First-principles data

HSE06 with spin–orbit coupling run on IrSb3 (Im-3) finished: intrinsic electron or hole concentration at 600 K = 1e+16 per cm³, intrinsic electron or hole concentration at 900 K = 2.9e+17 per cm³
r2SCAN with spin–orbit coupling run on Fe1 P1 S1 (No. 14) (remark: The undoped crystal's own electrons and holes change the coefficient by 10 μV/K or more up to 10¹⁹ per cm³ at 600 K and up to 10²⁰ at 900 K, and the second set's often at heavier doping and lower temperature too. Those values, of which some even have their sign reversed, hang on the gap, and on giving electrons and holes the same relaxation time. r2SCAN usually makes a gap too narrow) finished: intrinsic electron or hole concentration at 600 K = 8.6e+17 per cm³, intrinsic electron or hole concentration at 900 K = 1.5e+19 per cm³
r2SCAN with spin–orbit coupling run on Cu3 Se4 V1 (No. 215) (remark: The undoped crystal's own electrons and holes change the coefficient by 10 μV/K or more up to 10¹⁸ per cm³ at 900 K, and the second set's often at heavier doping and lower temperature too. Those values hang on the gap, and on giving electrons and holes the same relaxation time. r2SCAN usually makes a gap too narrow. HSE06 gives these bands a gap of 1.69 eV) finished: intrinsic electron or hole concentration at 600 K = 2.8e+16 per cm³, intrinsic electron or hole concentration at 900 K = 1.4e+18 per cm³
r2SCAN with spin–orbit coupling run on La4 O4 Se3 (No. 38) finished: intrinsic electron or hole concentration at 900 K = 2.9e+15 per cm³